Within r2SCAN+U, Y$_{5}$Mo$_{2}$O$_{12}$ (space group C2) is found to have a conventional cell volume (Z = 2) of 502.4 Å³.
Tl$_{2}$PbSnF$_{6}$ (space group P1) was studied in r2SCAN+rVV10, where its conventional cell volume equals 185.7 Å³ and its number of formula units Z equals 1.
PbCuF$_{6}$ (space group P$\bar{1}$) was studied in r2SCAN+U, where its conventional cell volume (Z = 1) equals 109.4 Å³.
Within PET-OMAD-S+D3(BJ) (machine-learned potential), beta-HgS (space group F-43m) is found to have a conventional cell volume (8 atoms) of 196.6 Å³.
U$_{2}$ZnGa$_{3}$ (space group P6$_{3}$/mmc) was studied in r²SCAN, where its conventional cell volume equals 228.7 Å³, its number of formula units Z equals 2 and its volume per atom equals 19.06 Å³.
Within r2SCAN+rVV10, MgBe$_{13}$ (space group Fm$\bar{3}$c) is found to have a conventional cell volume (Z = 8) of 1024 Å³.
Al5P2Sb2As (space group P1) was studied in GGA-PBEsol, where its conventional cell volume equals 240.5 Å³, its number of atoms in the cell equals 10 and its volume per atom equals 24.05 Å³.
CdZn$_{3}$S$_{4}$ (space group I$\bar{4}$2m) was studied in r²SCAN, where its conventional cell volume equals 334.2 Å³, its number of formula units Z equals 2 and its volume per atom equals 20.89 Å³.
RbAgHgS$_{2}$ (space group I$\bar{4}$m2) was studied in r²SCAN, where its conventional cell volume equals 254.6 Å³ and its number of atoms in the cell equals 10.
Within SevenNet-0 (machine-learned potential), ZrVCl$_{6}$ (space group Fm$\bar{3}$m) (remark: not the ground state) is found to have a conventional cell volume (Z = 4) of 1010 Å³.
Within r2SCAN+rVV10, RuSi$_{2}$O$_{7}$ (space group P2) is found to have a conventional cell volume of 1049 Å³ and a number of atoms in the cell of 80.
Within revPBE+D3, hexagonal Pd$_{2}$Si is found to have a conventional cell volume (9 atoms) of 122.4 Å³.
Ni$_{4}$CoAl$_{5}$ (space group P4/mmm) was studied in GGA-PBEsol, where its conventional cell volume (10 atoms) equals 116.3 Å³.
Within r²SCAN, ordered In$_{0.8}$Ga$_{0.2}$Sb (space group I$\bar{4}$) is found to have a conventional cell volume (20 atoms) of 676.6 Å³ and a volume per atom of 33.83 Å³.
Ge$_{2}$Si$_{3}$ (space group Imm2) was studied in GGA-PBEsol, where its conventional cell volume equals 420.2 Å³ and its number of formula units Z equals 4.
ordered Hg$_{0.5}$Zn$_{0.5}$Te (space group P3m1) was studied in Stillinger-Weber (force field), where its conventional cell volume (4 atoms) equals 123.5 Å³.
Within MACE-MPA-0 (machine-learned potential), BeCdSn$_{2}$SbAs$_{3}$ (space group Cm) is found to have a conventional cell volume of 433.6 Å³ and a number of atoms in the cell of 16.
Within GGA-PBEsol, Cs2BiPO4 (space group C2) is found to have a conventional cell volume of 359.7 Å³ and a number of atoms in the cell of 16.
Within SCAN, Ti$_{3}$GeC$_{2}$ MAX phase is found to have a conventional cell volume (12 atoms) of 145.9 Å³.
YNi2Ge (space group P63/mmc) was studied in GGA-PBEsol, where its conventional cell volume equals 125.6 Å³ and its number of atoms in the cell equals 8.
Within WC, B1 LaSe is found to have a conventional cell volume (Z = 4) of 218.0 Å³ and a volume per atom of 27.25 Å³.
ZrTe2 (space group R-3m) was studied in r2SCAN+D3(BJ), where its conventional cell volume (hexagonal axes, 9 atoms) equals 287.5 Å³ and its volume per atom equals 31.94 Å³.
Ti$_{4}$Ta$_{2}$Mo (space group P$\bar{1}$) was studied in r²SCAN, where its conventional cell volume equals 119.9 Å³, its number of formula units Z equals 1 and its volume per atom equals 17.13 Å³.
Within DFT-LDA, Mg$_{8}$S$_{3}$Se$_{3}$Te$_{2}$ (space group P3m1) is found to have a conventional cell volume of 407.9 Å³ and a number of atoms in the cell of 16.
Within PET-MAD-S 1.6 (machine-learned potential), OsSn (space group P213) is found to have a conventional cell volume (8 atoms) of 137.7 Å³.
Ba$_{2}$SbZnN (space group P4/mmm) was studied in SevenNet-l3i5 (machine-learned potential), where its conventional cell volume (5 atoms) equals 154.2 Å³ and its volume per atom equals 30.84 Å³.
LiAl$_{2}$BiO$_{6}$ (space group R3) was studied in r2SCAN+D3(BJ), where its conventional cell volume (hexagonal axes, 30 atoms) equals 294.9 Å³ and its volume per atom equals 9.830 Å³.
SrMoAsO$_{6}$ (space group P312) was studied in r2SCAN+U, where its conventional cell volume (9 atoms) equals 120.6 Å³.
Within rigid-ion Morse (force field), CoNi$_{3}$O$_{4}$ (space group Cmmm) is found to have a conventional cell volume of 148.4 Å³ and a number of formula units Z of 2.
Within r²SCAN, Cu$_{3}$AlO$_{6}$ (space group Pmmn) is found to have a conventional cell volume (Z = 2) of 194.2 Å³ and a volume per atom of 9.710 Å³.
Within r2SCAN+rVV10, Cu3SbSe3 (space group Pnma) is found to have a conventional cell volume of 569.0 Å³ and a number of formula units Z of 4.
Cu2AuZn (space group P4/nmm) was studied in r²SCAN, where its conventional cell volume equals 107.8 Å³ and its number of formula units Z equals 2.